Calculated properties

| formula | space group | functional | spin Hall conductivity in r2SCAN [ħ/e S/cm] | spin Hall conductivity in r2SCAN with the spin along its own flow [ħ/e S/cm] |
|---|---|---|---|---|
| TiTa14V3C9 | P3 | r²SCAN, intrinsic part, bands filled at 300 K | -1268 | 155 |